Computed values

According to r2SCAN+rVV10, C₆H₄N₃NaO₃S (P2₁/c, #14) has a stiffness coefficient c46 of 0.0 GPa.

According to r2SCAN+U, SrCaMnO₄ (I4mm, #107) has a stiffness coefficient c11 of 286 GPa, a stiffness coefficient c12 of 76.7 GPa, a stiffness coefficient c13 of 81.6 GPa, a stiffness coefficient c33 of 267 GPa, a stiffness coefficient c44 of 78.1 GPa and a stiffness coefficient c66 of 96.4 GPa.